When Ca$_{2}$Au [Cmce] is calculated with TPSS (remark: doubtful: it includes the strain energy of another functional's geometry), the formation energy is -0.4 eV atom⁻¹.
When Ta$_{3}$Fe$_{8}$Ga [P3m1] is calculated with r²SCAN, the formation energy is -0.1 eV atom⁻¹.